Ag2CuSbS4 (I-42m) by DFT-r2SCAN -> nearest-neighbour bond length d(Cu–S) 2.31 angstrom, nearest-neighbour bond length d(Sb–S) 2.41 angstrom, nearest-neighbour bond length d(Ag–S) 2.54 angstrom
YSc2GeC (P4/mmm) by DFT-r2SCAN -> nearest-neighbour bond length d(Sc–C) 2.23 angstrom, nearest-neighbour bond length d(Y–C) 2.39 angstrom, nearest-neighbour bond length d(Y–Ge) 3.16 angstrom
CsK2InCl6 (R3) by r2SCAN+rVV10 -> nearest-neighbour bond length d(In–Cl) 2.53 angstrom, nearest-neighbour bond length d(K–Cl) 3.03 angstrom, nearest-neighbour bond length d(Cs–Cl) 3.29 angstrom
Nb14MoPt (P4/mmm) by DFT-r2SCAN -> nearest-neighbour bond length d(Nb–Mo) 2.81 angstrom, shortest Nb–Nb distance 2.82 angstrom, nearest-neighbour bond length d(Nb–Pt) 2.85 angstrom